First-principles data

With HSE06, we obtain for migration of the sulfur interstitial in orthorhombic yttrium fluoride in Pnma (+2 charge state) a migration barrier Em in the [0 1 0] direction of 0.98 eV.

With HSE06, we obtain for migration of the bromine interstitial in zinc-blende ZnS in F4̄3m (+1 charge state) an energy barrier for three-dimensional migration of 0.86 eV.

Calculations on strontium vacancy migration in strontium pyroniobate in Cmc2₁ (ion charge: 2, path: the easiest) with HSE06 on a learned potential's paths yield a migration barrier Em of 2.83 eV.

With HSE06, we obtain for S migration by the interstitial mechanism in La2O3 in P-3m1 (hexagonal, charge +2) an E_mig within the (0 0 1) plane of 1.19 eV.

With HSE06, we obtain for migration of the titanium interstitial in rutile germania in P4₂/mnm (+2 charge state) (remark: At the highest saddle the closed shell isn't the lowest electronic state) a migration barrier Em in the [0 0 1] direction of 2.24 eV.

With HSE06, we obtain for Be migration by the interstitial mechanism in ZrSiO4 in I41/amd (zircon-type, charge +2) a migration barrier Em in the [0 0 1] direction of 0.36 eV.

Calculations on migration of the chlorine interstitial in tetragonal STO (-1 charge state) with RPA+ on HSE06's orbitals (remark: this method missed its lab check) yield a migration barrier in all three dimensions of 1.68 eV.

Calculations on migration of the arsenic interstitial in cadmium telluride (-1 charge state) with r2SCAN yield an energy barrier for three-dimensional migration of 0.53 eV.

Calculations on migration of the ruthenium interstitial in zinc telluride (neutral, unpaired electrons: 2) with RPA+ on r2SCAN's orbitals (remark: The search reached its limit of time before it had tried every likely hop, so a lower path is likelier than usual; this method missed its lab check) yield a migration barrier in all three dimensions of 0.77 eV.

Calculations on migration of the platinum interstitial in zinc selenide (neutral) with RPA+ on r2SCAN's orbitals (remark: this method missed its lab check) yield a migration barrier in all three dimensions of 0.66 eV.

With r2SCAN on a learned potential's paths, we obtain for migration of the silicon interstitial in CrB-type zirconium monosilicide (path: the easiest) a migration barrier Em of 1.37 eV.

Calculations on migration of the arsenic interstitial in magnesium oxide (+3 charge state) with CCSD(T) embedded in RPA+ (remark: this method missed its lab check) yield a migration barrier in all three dimensions of 2.02 eV.

With HSE06 on a learned potential's paths, we obtain for nickel vacancy migration in wolframite-type nickel molybdate (ion charge: 2, path: the easiest) a migration barrier Em of 1.71 eV.

Calculations on germanium vacancy migration in α-germanium selenide in Pnma (ion charge: 2, path: the easiest) with r2SCAN+rVV10 on a learned potential's paths yield a migration barrier Em of 0.93 eV.

With r2SCAN, we obtain for vacancy-mediated calcium diffusion on the zinc sublattice in zinc oxide (-2 charge state) an E_mig within the (0 0 1) plane of 1.17 eV, a highest saddle-point energy for solute jumps of 0.31 eV and an upper bound on the 3D migration barrier of 1.24 eV.

With HSE06, we obtain for migration of the tin interstitial in anatase titanium dioxide in I4₁/amd (+4 charge state) (remark: In r2SCAN a form with the displaced host atom further from the guest, or the host further rearranged, lies up to 0.2 eV below the lowest compact form) an energy barrier for three-dimensional migration of 1.61 eV.

Calculations on vacancy-mediated gallium diffusion on the beryllium sublattice in wurtzite beryllium oxide in P6₃mc (-1 charge state) with HSE06 yield an E_mig within the (0 0 1) plane of 1.80 eV and a highest saddle-point energy for solute jumps of 0.70 eV.

With HSE06, we obtain for migration of the palladium interstitial in zinc-blende boron nitride (neutral) (remark: this method missed its lab check) a migration barrier in all three dimensions of 2.32 eV.

Calculations on aluminum vacancy migration in scandium trialuminide in P6₃/mmc (path: the easiest) with r2SCAN on a learned potential's paths yield a migration barrier Em of 1.14 eV.

With r2SCAN on a learned potential's paths, we obtain for migration of the aluminum interstitial in CaAl₂Ge₂ in P3̄m1 (path: the easiest) a migration barrier Em of 0.72 eV.

With HSE06, we obtain for migration of the oxygen interstitial in β-silicon nitride in P6₃/m (neutral) a migration barrier Em in the [0 0 1] direction of 1.34 eV.

Calculations on migration of the sulfur interstitial in ordered zinc-blende In₀.₅Ga₀.₅As (neutral) with RPA+ on r2SCAN's orbitals yield an E_mig (within the (0 0 1) plane) of 0.89 eV.

Calculations on vacancy-mediated titanium diffusion on the tin sublattice in rutile tin dioxide (-4 charge state) with HSE06 (remark: r2SCAN's value in the smaller cell, where this and the later corrections are taken, differs from the larger cell's by 0.29 eV; this method missed its lab check) yield an activation energy for migration along [0 0 1] of 3.28 eV.

Calculations on copper vacancy migration in BaCuScTe₂Se in Cmcm (ion charge: 1, path: the easiest) with HSE06 on a learned potential's paths yield a migration barrier Em of 1.04 eV.